First-principles data

We ran r2SCAN+D4 on trigonal HfHg3Se2F6 in P-3m1 and found that its magnetic moment is 0.00 μB per formula unit.
When orthorhombic Ta2BaSe2S2 in Pmm2 is calculated with r2SCAN+rVV10, the magnetic moment is 0.00 μB per formula unit.
When monoclinic Sn2Co3O8 in P21/c is calculated with PBE+U (remark: another spin order may be lower), the magnetic moment is 9.00 μB per formula unit.
When tetragonal CdTl2Se2 in I-42d is calculated with r2SCAN+rVV10, the magnetic moment is 0.00 μB per formula unit.